Simulation summary

When PtPd2 (I4/mmm) is calculated with DFT (PBE), the cell volume V is 92.31 Å³ and the number of atoms in the cell is 6. We ran HSE06 hybrid DFT on Sr5TeSe4 (I4/mmm) and found that its cell volume V (20 atoms) is 644.5 Å³ and its volume per atom is 32.23 Å³.